crystal; space group; theory; result
AgSrP; P-6m2; HSE06; "volume of the conventional unit cell (Z = 1) 71.22 Å³; volume per atom 23.74 Å³"
Mn2Ra2Sb2O; P63/mmc; r2SCAN+rVV10; "unit cell volume (Z = 2) 402.1 Å³; volume per atom 28.72 Å³"
Cu2MgSrSi2; C2/m; r2SCAN; unit cell volume (12 atoms) 218.9 Å³
BaSi7P10; P1; r2SCAN+rVV10; "conventional cell volume 367.4 Å³; number of formula units Z 1"
C15 HfZn2; Fd-3m; rev-vdW-DF2; "unit cell volume 386.6 Å³; number of atoms in the cell 24"
TiCo2B4; Immm; PBEsol; volume of the conventional unit cell (Z = 2) 111.5 Å³
Ti3Si; I4/mmm; PET-OMat-S (machine-learned potential); "cell volume (8 atoms) 125.6 Å³; volume per atom 15.70 Å³"
hcp Ti; -; SevenNet-0 (machine-learned potential); "unit-cell volume (2 atoms) 34.82 Å³; volume per atom 17.41 Å³"